Calculated properties

compound	symmetry	case	functional	remark	result
CdSnF₆	R3̄, rhombohedral	Hᵢ defect	r2SCAN with HSE06 band edges	further charges may be stable	N_unpaired (q = +1) 0.00; N_unpaired (q = 0) 1
orthorhombic perovskite SrZrO₃	Pnma, orthorhombic	Vac_O defect, Wyck. 4c, x/a = 0.48, y/b = 0.25, z/c = 0.57	r2SCAN with HSE06 band edges	further charges may be stable	N_unpaired (q = +2) 0.00; N_unpaired (q = +1) 1; N_unpaired (q = 0) 0.00